{"formula": "InO(OH) (indium oxyhydroxide)", "sg": "Pmn2_1", "xc": "a switching path (energies and Berry phases in r2SCAN+rVV10)", "intrinsic ferroelectric switching field Esw [MV/cm]": 25.1}
{"formula": "lutetium copper zinc sulfide (LuCuZnS3)", "sg": "R3m", "xc": "a switching path (energies and Berry phases in r2SCAN)", "intrinsic ferroelectric switching field Esw [MV/cm]": 97.7}